Computed values

With r2SCAN+rVV10, we obtain for SiAsH (Pm, monoclinic) an energy above hull (E$_{hull}$) of 29 meV per atom, an E$_{coh}$ of 3.45 eV/atom and a D$_{calc}$ of 3.32 g/cc.
Calculations on a cubic LaAlO$_3$(110)/monoclinic Bi$_2$In$_4$S$_9$(100) junction with r2SCAN+rVV10 yield an interfacial work of separation of 0.645 J/m^2, a d$_{min}$ (film–substrate) of 2.07 Å and an interface dipole potential step ΔV of -0.348 eV.
Calculations on Hf2Al4C5 (R-3m) with r2SCAN yield a Hf 5d contribution to N(E$_F$) in states per eV per Hf atom of 0.16, an Al 3p contribution to N(E$_F$) in states per eV per Al atom of 0.014 and a C 2p contribution to N(E$_F$) in states per eV per C atom of 0.25.
Calculations on FeGe(OH)6 (P1) with BLYP yield a rigidity modulus μ of the isotropic aggregate of 42.0 GPa, an aggregate Young's modulus of 104 GPa and an effective isotropic Poisson ratio of 0.240.
With r2SCAN+rVV10, we obtain for Ba$_2$Pd$_3$AgSb$_4$ (P$\bar{4}$m2, tetragonal) an incompressibility of 77 GPa.
With r2SCAN+U, we obtain for LaUO$_4$ (R$\bar{3}$m, rhombohedral) a minimum U–O interatomic distance of 2.13 Å and a minimum La–O interatomic distance of 2.48 Å.
With r2SCAN+rVV10, we obtain for Rb2Rh2USe6 (C2/m) a formation enthalpy of -1.07 eV/atom.
Calculations on BiAmO2Cl2 (P4mm) with r2SCAN yield an electron DOS mass m$_{de}$ of 2.6 m_e, an effective density of states for electrons at T = 300 K of 1e+20 cm^-3, a gap to the next-higher conduction band in the same spin channel of 1.63 eV, an opposite-spin CB edge relative to the overall CB minimum of 1.66 eV, a hole mass of 9.2 m_e and an effective hole mass for density of states calculations of 16 m_e.
With r2SCAN with spin–orbit coupling, we obtain for holes in BaMgO$_2$ (P3$_1$21, trigonal) (remark: The holes are so heavy that they may hop rather than move in bands, which the calculation assumes) a thermoelectric power (TEP) at 900 K with doping of 1e+18 per cubic centimetre of 871 μV K⁻¹, a thermoelectric power (TEP) at 900 K with doping of 1e+19 per cubic centimetre of 673 μV K⁻¹, a thermoelectric power (TEP) at 900 K with doping of 1e+20 per cubic centimetre of 474 μV K⁻¹ and a thermoelectric power (TEP) at 900 K with doping of 1e+21 per cubic centimetre of 276 μV K⁻¹.
With r2SCAN, we obtain for TiVCP (P$\bar{3}$m1, trigonal) a lightness in the CIE L*a*b* color space of 77, a colour parameter a* of -2, a CIELAB b* of 9 and a C* (CIELAB color) of 9.
With r2SCAN, we obtain for KScP2Se7 (C2) a non-SOC r2SCAN band gap of 1.68 eV.
Calculations on Ca$_2$AgOsO$_6$ (R3, rhombohedral) with r2SCAN yield a Curie point of 225 K, a magnetic transition temperature from mean-field theory (MFT) of 298 K, a Θ$_{CW}$ of 298 K and a spin wave (SW) bandwidth W$_{SW}$ of 220 meV.
With r2SCAN, we obtain for MgGa$_2$Sn$_2$ (P4/mbm, tetragonal) a reflectance at 450 nm of 86 %, a reflectance at 550 nm of 84 %, a reflectance at 633 nm of 83 % and a reflectance at 650 nm of 83 %.
With r2SCAN+rVV10, we obtain for Sc$_5$N$_4$ (R$\bar{3}$m, rhombohedral) a formation enthalpy of -2.01 eV/atom.
Calculations on Tl$_2$CdNpS$_4$ (P2/m, monoclinic) with HSE06 yield a computed bandgap of 1.72 eV.
Calculations on ordered LaSn$_{2.5}$Ge$_{0.5}$ (I4mm, tetragonal) with r2SCAN yield a formation enthalpy of -0.53 eV/atom.
Calculations on a neutral vacant O site (VO) in Ca$_2$FeAlPO$_3$ (P4/nmm, tetragonal) (site 4f at 0.75 0.25 0.29, O-rich) with r2SCAN yield a formation energy before relaxation of 6.62 eV and a ΔM$_{net}$ of 0.1 Bohr magnetons.
Calculations on LaIrIn$_2$ (Cmcm, orthorhombic) with r2SCAN yield an average QTAIM atomic volume of La of 22.6 Å3, an average QTAIM atomic volume of Ir of 25.9 Å3 and an average QTAIM atomic volume of In of 22.5 Å3.
Calculations on an Al-for-Mg substitution (AlMg) in cubic Mg$_3$N$_2$ (in the growth that favours it most) with r2SCAN with HSE06 band edges (remark: further charges may be stable) yield a formation energy at the VBM for charge state +1 of -1.94 eV and a formation energy at the VBM for charge state 0 of 0.78 eV.
Calculations on tetragonal AlInAs$_2$(100) [zincblende (110)] grown on orthorhombic Ag$_2$SeO$_4$(011) with r2SCAN+rVV10 with HSE06 band edges yield a band offset VBM(AlInAs$_2$) − VBM(Ag$_2$SeO$_4$) of 1.94 eV and a band offset CBM(AlInAs$_2$) − CBM(Ag$_2$SeO$_4$) of 1.31 eV.
Calculations on Na$_2$Mn$_3$Br$_6$Cl$_2$ (R$\bar{3}$m, rhombohedral) with HSE06 yield a computed lowest direct bandgap of 4.47 eV.
Calculations on Tl2TiTe3O12 (C2) with HSE06 yield a computed bandgap of 3.37 eV.
With r2SCAN with spin–orbit coupling, we obtain for Cu$_4$MnS$_4$ (I$\bar{4}$2m, tetragonal) an orbital moment per S atom (M ∥ c) of -0.003 Bohr magnetons and a S orbital moment for magnetization along the a axis of -0.003 Bohr magnetons.
With r2SCAN, we obtain for Nb$_2$CoSi$_2$ (C2/m, monoclinic) a computed bandgap of 0.00 eV.